## BiCuO3 (space group R3c)
HSE06 results
HSE06 mean altermagnetic band splitting: 0.044 eV